Calculated properties

1. SnHfPd₂ (Pmmn): r2SCAN formation energy -0.71 eV per atom
2. HfHo₂S₅ (Pnma): r2SCAN formation energy -2.17 eV per atom
3. VPdTe₄ (Cm): r2SCAN+rVV10 formation energy -0.35 eV per atom
4. TiWS₂Se₂ (P3m1): rVV10 formation energy -0.89 eV per atom
5. Ba2CdCaSe4 (P2/m): r2SCAN+D3(BJ) (remark: doubtful: it includes the strain energy of another functional's geometry) formation energy -1.87 eV per atom
6. NiPtGeSi (P4mm): RPA@r2SCAN formation energy -0.29 eV per atom
7. BiCoNb₃ (P2₁/m): LDA (remark: doubtful: it includes the strain energy of another functional's geometry) formation energy 0.04 eV per atom
8. ScZr3P2 (I4mm): OFR2 (remark: doubtful: it includes the strain energy of another functional's geometry) formation energy -1.08 eV per atom
9. PdMg₂La (Cmcm): r2SCAN formation energy -0.54 eV per atom
10. HgIn₄SeTeS (P2/m), 3/3 superlattice: r2SCAN formation energy -0.37 eV per atom
11. AlB2-type yttrium diboride: PET-OMat (a learned potential that was trained on PBE), at its own relaxed structure and not DFT's formation energy -0.57 eV per atom
12. Cs2SnI6 (Fm-3m): r2SCAN formation energy -1.07 eV per atom
13. Mn₂Ra₃O₈ (R-3m): r2SCAN+U formation energy -2.39 eV per atom
14. YCm₅N₆ (C2/m): r2SCAN formation energy -1.63 eV per atom
15. GaAu (Pnma): SevenNet-0 (machine-learned potential) (remark: doubtful: it relaxed to a cell whose proportions differ from the given one's by over 8%) formation energy -0.22 eV per atom
16. Lu3Bi5O12 (P212121): r2SCAN+U formation energy -2.29 eV per atom
17. Co₂AuLa (R3m): SevenNet-0 (machine-learned potential) formation energy -0.13 eV per atom
18. SnGeSSe (R3m): PBEsol (remark: doubtful: it relaxed to a cell whose proportions differ from the given one's by over 8%) formation energy -0.35 eV per atom
19. BaAu2Al2 (P4/nmm): MACE-MPA-0 (machine-learned potential) formation energy -0.60 eV per atom
20. ZnAg₂BaF₆ (P2₁/c): r2SCAN formation energy -2.43 eV per atom
21. Fe11Co2Pd3 (Pm-3m): r2SCAN formation energy -0.04 eV per atom
22. ScCdIO₆ (P-31c): r2SCAN formation energy -1.55 eV per atom
23. La₈Ge₃SbTe₄ (R-3m): r2SCAN+rVV10 formation energy -1.56 eV per atom
24. Pt₂IrMg₇ (P3m1): r2SCAN formation energy -0.52 eV per atom